First-principles data

optB88-vdW predicts that orthorhombic In4NSb3 (Pmm2, #25) has a density of states within about 0.2 eV of the Fermi energy of 0.141 states/eV per atom.